Calculated properties

1. Pt3TiTeSe7 (Cm): r2SCAN+D3(BJ) mean layer spacing 5.823 Å
2. Bi2Sb2Ga2Te9 (C2/m): r2SCAN+rVV10 mean layer spacing 10.34 Å